DFT results

Within r2SCAN+rVV10, SrLa<sub>6</sub>Te<sub>8</sub> (space group Fm-3m) is found to have an ε″ (interband, 3 eV) of 4.6 and an ε″ (interband, 5 eV) of 9.3.
Within r2SCAN meta-GGA, Hf4RhIn (space group P4/mmm) is found to have an ε″ (interband, 0.5 eV) of 37, an ε″ (interband, 0.75 eV) of 30, an ε″ (interband, 1 eV) of 23, an ε″ (interband, 1.25 eV) of 24, an ε″ (interband, 1.5 eV) of 22 and an ε″ (interband, 2 eV) of 27.
Within r2SCAN meta-GGA, ordered LaIn<sub>0.5</sub>Ga<sub>1.5</sub> (space group Fmmm) is found to have an ε″ (interband, 0.5 eV) of 9.2, an ε″ (interband, 0.75 eV) of 8.9, an ε″ (interband, 1 eV) of 13, an ε″ (interband, 1.25 eV) of 23, an ε″ (interband, 1.5 eV) of 32 and an ε″ (interband, 2 eV) of 14.
Y<sub>2</sub>NiPt<sub>2</sub> (space group Immm) was studied in r2SCAN meta-GGA, where its ε″ (interband, 0.5 eV) equals 51, its ε″ (interband, 0.75 eV) equals 38, its ε″ (interband, 1 eV) equals 30, its ε″ (interband, 1.25 eV) equals 24, its ε″ (interband, 1.5 eV) equals 24 and its ε″ (interband, 2 eV) equals 20.
Within r2SCAN meta-GGA, SrPt<sub>4</sub>Sn (space group F-43m) is found to have an ε″ (interband, 3 eV) of 14 and an ε″ (interband, 5 eV) of 8.4.
Within r2SCAN meta-GGA, CrZn<sub>2</sub>Ga (space group P4/mmm) is found to have an ε″ (interband, 0.5 eV) of 32, an ε″ (interband, 0.75 eV) of 27, an ε″ (interband, 1 eV) of 20, an ε″ (interband, 1.25 eV) of 28, an ε″ (interband, 1.5 eV) of 27 and an ε″ (interband, 2 eV) of 25.
TiCu<sub>5</sub> (space group Cmmm) was studied in r2SCAN meta-GGA, where its ε″ (interband, 3 eV) equals 29 and its ε″ (interband, 5 eV) equals 4.7.
BaW4O12 (space group Im-3m) was studied in r2SCAN+U, where its ε″ (interband, 3 eV) equals 0.04 and its ε″ (interband, 5 eV) equals 6.2.
Within r2SCAN meta-GGA, CaLaPdAg (space group F-43m) is found to have an ε″ (interband, 3 eV) of 8.5 and an ε″ (interband, 5 eV) of 7.5.
Within r2SCAN meta-GGA, YCuC (space group C2/m) is found to have an ε″ (interband, 0.5 eV) of 37, an ε″ (interband, 0.75 eV) of 31, an ε″ (interband, 1 eV) of 22, an ε″ (interband, 1.25 eV) of 18, an ε″ (interband, 1.5 eV) of 16 and an ε″ (interband, 2 eV) of 13.
Zr<sub>8</sub>Pd<sub>3</sub>Cu (space group P4/mmm) was studied in r2SCAN meta-GGA, where its ε″ (interband, 0.5 eV) equals 47, its ε″ (interband, 0.75 eV) equals 46, its ε″ (interband, 1 eV) equals 46, its ε″ (interband, 1.25 eV) equals 32, its ε″ (interband, 1.5 eV) equals 29 and its ε″ (interband, 2 eV) equals 28.
Y2Pt4Ga3Ge (space group P-4m2) was studied in r2SCAN meta-GGA, where its ε″ (interband, 3 eV) equals 9.1 and its ε″ (interband, 5 eV) equals 7.8.
Within r2SCAN meta-GGA, AgNi<sub>4</sub>Se<sub>8</sub> (space group F-43m) is found to have an ε″ (interband, 0.5 eV) of 14, an ε″ (interband, 0.75 eV) of 32, an ε″ (interband, 1 eV) of 30, an ε″ (interband, 1.25 eV) of 33, an ε″ (interband, 1.5 eV) of 21 and an ε″ (interband, 2 eV) of 13.
Au<sub>2</sub>AsP<sub>2</sub> (space group C2/m) was studied in r2SCAN meta-GGA, where its ε″ (interband, 0.5 eV) equals 2.7, its ε″ (interband, 0.75 eV) equals 3.0, its ε″ (interband, 1 eV) equals 5.4, its ε″ (interband, 1.25 eV) equals 9.9, its ε″ (interband, 1.5 eV) equals 11 and its ε″ (interband, 2 eV) equals 15.
Within r2SCAN meta-GGA, VMo<sub>4</sub> (space group R-3m) is found to have an ε″ (interband, 3 eV) of 23 and an ε″ (interband, 5 eV) of 17.
Ag3Al4 (space group R-3m) was studied in r2SCAN meta-GGA, where its ε″ (interband, 3 eV) equals 10 and its ε″ (interband, 5 eV) equals 2.7.
ScMgRuPt (space group F-43m) was studied in r2SCAN meta-GGA, where its ε″ (interband, 3 eV) equals 9.8 and its ε″ (interband, 5 eV) equals 10.
Within r2SCAN meta-GGA, LiHfAu (space group P4/nmm) is found to have an ε″ (interband, 0.5 eV) of 48, an ε″ (interband, 0.75 eV) of 16, an ε″ (interband, 1 eV) of 13, an ε″ (interband, 1.25 eV) of 13, an ε″ (interband, 1.5 eV) of 16 and an ε″ (interband, 2 eV) of 21.
Bi<sub>5</sub>Cu<sub>4</sub>S<sub>10</sub> (space group C2/m) was studied in r2SCAN meta-GGA, where its ε″ (interband, 3 eV) equals 16 and its ε″ (interband, 5 eV) equals 9.2.
Ni5AlSi (space group P4/mmm) was studied in r2SCAN meta-GGA, where its ε″ (interband, 3 eV) equals 9.2 and its ε″ (interband, 5 eV) equals 7.3.
Within r2SCAN+rVV10, Bi3Se2S2 (space group C2/m) is found to have an ε″ (interband, 0.5 eV) of 16, an ε″ (interband, 0.75 eV) of 5.3, an ε″ (interband, 1 eV) of 7.4, an ε″ (interband, 1.25 eV) of 6.9, an ε″ (interband, 1.5 eV) of 6.2 and an ε″ (interband, 2 eV) of 8.1.
Within r2SCAN meta-GGA, Y<sub>2</sub>CuAl<sub>2</sub> (space group C2/m) is found to have an ε″ (interband, 0.5 eV) of 64, an ε″ (interband, 0.75 eV) of 48, an ε″ (interband, 1 eV) of 37, an ε″ (interband, 1.25 eV) of 28, an ε″ (interband, 1.5 eV) of 22 and an ε″ (interband, 2 eV) of 13.
Rh<sub>2</sub>GeAs (space group Pmc2<sub>1</sub>) was studied in r2SCAN meta-GGA, where its ε″ (interband, 0.5 eV) equals 3.6, its ε″ (interband, 0.75 eV) equals 7.9, its ε″ (interband, 1 eV) equals 13, its ε″ (interband, 1.25 eV) equals 20, its ε″ (interband, 1.5 eV) equals 22 and its ε″ (interband, 2 eV) equals 22.
Sc<sub>8</sub>AsTe<sub>4</sub>Se<sub>3</sub> (space group R-3m) was studied in r2SCAN meta-GGA, where its ε″ (interband, 0.5 eV) equals 51, its ε″ (interband, 0.75 eV) equals 12, its ε″ (interband, 1 eV) equals 7.3, its ε″ (interband, 1.25 eV) equals 11, its ε″ (interband, 1.5 eV) equals 16 and its ε″ (interband, 2 eV) equals 6.2.
Within r2SCAN meta-GGA, NiIr4CuGa2 (space group P4/mmm) is found to have an ε″ (interband, 3 eV) of 15 and an ε″ (interband, 5 eV) of 7.0.
Within r2SCAN meta-GGA, CaIr<sub>4</sub>B<sub>4</sub> (space group P4<sub>2</sub>/n) is found to have an ε″ (interband, 3 eV) of 16 and an ε″ (interband, 5 eV) of 9.6.
Within r2SCAN meta-GGA, ScMg<sub>3</sub>Cu<sub>4</sub> (space group P4/mmm) is found to have an ε″ (interband, 3 eV) of 9.3 and an ε″ (interband, 5 eV) of 5.6.
PtAlTeO<sub>6</sub> (space group P4<sub>2</sub>nm) was studied in r2SCAN meta-GGA, where its ε″ (interband, 0.5 eV) equals 6.2, its ε″ (interband, 0.75 eV) equals 9.2, its ε″ (interband, 1 eV) equals 8.9, its ε″ (interband, 1.25 eV) equals 3.3, its ε″ (interband, 1.5 eV) equals 3.3 and its ε″ (interband, 2 eV) equals 1.2.
Within r2SCAN+rVV10, Nd<sub>5</sub>Sb<sub>3</sub> (space group P6<sub>3</sub>/mcm) is found to have an ε″ (interband, 0.5 eV) of 29, an ε″ (interband, 0.75 eV) of 13, an ε″ (interband, 1 eV) of 12, an ε″ (interband, 1.25 eV) of 15, an ε″ (interband, 1.5 eV) of 16 and an ε″ (interband, 2 eV) of 11.
SrScIn (space group P6<sub>3</sub>/mmc) was studied in r2SCAN meta-GGA, where its ε″ (interband, 3 eV) equals 13 and its ε″ (interband, 5 eV) equals 7.6.
CuSn<sub>4</sub> (space group I4/mmm) was studied in r2SCAN meta-GGA, where its ε″ (interband, 0.5 eV) equals 109, its ε″ (interband, 0.75 eV) equals 64, its ε″ (interband, 1 eV) equals 53, its ε″ (interband, 1.25 eV) equals 37, its ε″ (interband, 1.5 eV) equals 26 and its ε″ (interband, 2 eV) equals 14.
La2CuAl7 (space group P4mm) was studied in r2SCAN meta-GGA, where its ε″ (interband, 3 eV) equals 19 and its ε″ (interband, 5 eV) equals 7.5.